DFT results

Ba2AgGa (P4/mmm) by DFT (r2SCAN) -> absorptive part of the interband relative permittivity at 3 eV 6.6, absorptive part of the interband relative permittivity at 5 eV 4.3
YGe3 (Cmcm) by DFT (r2SCAN) -> absorptive part of the interband relative permittivity at 3 eV 14, absorptive part of the interband relative permittivity at 5 eV 9.1
Ca$_{2}$MgPd$_{3}$Ge$_{4}$ (P-4m2) by DFT (r2SCAN) -> absorptive part of the interband relative permittivity at 3 eV 5.3, absorptive part of the interband relative permittivity at 5 eV 6.3
La$_{2}$Ir$_{3}$Pd$_{2}$B$_{4}$ (Fmmm) by DFT (r2SCAN) -> absorptive part of the interband relative permittivity at 3 eV 11, absorptive part of the interband relative permittivity at 5 eV 9.6